Computed values

We ran r2SCAN meta-GGA on NbSbO5 (space group C2/c, no. 15) and found that its net magnetic moment per f.u. is 0.00 μ_B. When the uranium hafnium phosphide U3Hf4P8 (space group R-3m, no. 166) is calculated with r2SCAN meta-GGA, the net magnetic moment per f.u. is 6.74 μ_B. We ran r2SCAN+U on the bismuth magnesium chromium oxide Bi2MgCrO6 (space group P-1, no. 2) and found that its net magnetic moment per f.u. is 2.0 μ_B. We ran DFT (PBEsol) on intermetallic Pd3FeAg2 (space group P4/mmm, no. 123) (remark: doubtful: it relaxed to a cell whose proportions differ from the given one's by over 8%; another spin order may be lower) and found that its net magnetic moment per f.u. is 3.70 μ_B.